Simulation summary

Q: What does MACE-MPA-0+D3(BJ) (machine-learned potential) give for ordered KGa0.5In0.5O2 (P2/m)?
A: The mean atomic volume is 13 Å3/atom.

Task: estimate the r2SCAN result for ThPt15In2Sn2 (P4/mmm).
Answer: mean atomic volume 17 Å3/atom